DFT results

orthorhombic MnCd$_3$Te$_4$ (space group Pmm2); Boltzmann equation in r²SCAN+rVV10 (remark: without scattering by spins); ratio of the best direction's lattice thermal conductivity to the worst's at 300 K by the Boltzmann equation in r2SCAN: 1.21; lattice thermal conductivity in its worst direction at 300 K by the Boltzmann equation in r2SCAN: 3.46 W/(m K); mean lattice thermal conductivity in r2SCAN with dispersion forces at 300 K: 3.72 W/(m K)
rhombohedral InZnAsSe (space group R3m); Boltzmann equation in r²SCAN; ratio of the best direction's lattice thermal conductivity to the worst's at 300 K by the Boltzmann equation in r2SCAN: 1.03; lattice thermal conductivity in its worst direction at 300 K by the Boltzmann equation in r2SCAN: 8.98 W/(m K); mean width of the phonons, as a share of their frequency, in r2SCAN at 300 K: 1.6 %; mean lattice thermal conductivity at 300 K by the Boltzmann equation in r2SCAN: 9.07 W/(m K)